DFT results

Q: What does r²SCAN give for monoclinic LiInGe<sub>2</sub>O<sub>6</sub> [No. 15]?
A: The m<sub>e</sub>* at 3° from a is 0.34 m_0, the m<sub>e</sub>*[010] is 0.36 m_0 and the electron mass 3° off the ab-plane normal is 0.38 m_0.